| compound | symmetry | theory | result |
|---|---|---|---|
| V7W2Mo2 | C2/m | r2SCAN meta-GGA | resistivity times mean free path along worst axis 8.45 ×10⁻¹⁶ Ω m²; spin polarisation of current 13 % |
| Pd8Ga2Se | C2/m, no. 12 | r2SCAN meta-GGA | resistivity times mean free path along worst axis 25.1 ×10⁻¹⁶ Ω m² |
| Sc2MgAu2Zn2Al | P-4m2, no. 115 | r2SCAN meta-GGA | resistivity times mean free path along worst axis 20.0 ×10⁻¹⁶ Ω m² |
| FeAm4OS6 | P63mc | r2SCAN meta-GGA | resistivity times mean free path along worst axis 87.5 ×10⁻¹⁶ Ω m²; spin polarisation of current 100 % |
| Sc2Ag4In3 | P-3m1 | r2SCAN meta-GGA | resistivity times mean free path along worst axis 21.2 ×10⁻¹⁶ Ω m² |
| La2NiSn | Pnma, no. 62 | r2SCAN meta-GGA | resistivity times mean free path along worst axis 79.3 ×10⁻¹⁶ Ω m² |
| ordered V2Ga0.5Al0.5 | P4/mmm, no. 123 | r2SCAN meta-GGA | resistivity times mean free path along worst axis 78.3 ×10⁻¹⁶ Ω m² |
| Ta2NiGa3 | P63/mmc, no. 194 | r2SCAN meta-GGA | resistivity times mean free path along worst axis 33.8 ×10⁻¹⁶ Ω m² |